DFT results

compound & symmetry & case & functional & cubic anharmonicity of the forces at classical thermal amplitudes as a percentage of the harmonic term & Γ$_{4ph}$ as a percentage of Γ$_{total}$ for heat-carrying phonons & percentage of lattice thermal conductivity from wave-like tunnelling \\
\hline
ordered Al$_2$CSe$_{0.5}$S$_{0.5}$ & No. 82 & absolute temperature 300 K & DFT-r2SCAN & 14 & 4 & 0.00 \\
farringtonite Mg3(PO4)2 & P21/c & at 300 K & DFT-r2SCAN & 13 & 8 & 5 \\
AlCs$_3$O$_3$ & No. 14 & absolute temperature 300 K & DFT-r2SCAN & 19 & 18 & 41 \\
CaMo2O4 & Pmmn & at 600 K & r²SCAN+U & 23 & 15 & 11 \\
BeLi$_2$SiO$_4$ & No. 20 & absolute temperature 600 K & DFT-r2SCAN & 22 & 10 & 15 \\
Co$_3$Fe$_2$Ge & No. 164 & absolute temperature 300 K & DFT-r2SCAN & 13 & 16 & 1 \\
Ca$_3$As$_2$P & No. 189 & absolute temperature 300 K & r²SCAN+rVV10 & 20 & 5 & 4 \\
BeCdGe2As4 & I-4 & at 300 K & DFT-r2SCAN & 16 & 10 & 0.00 \\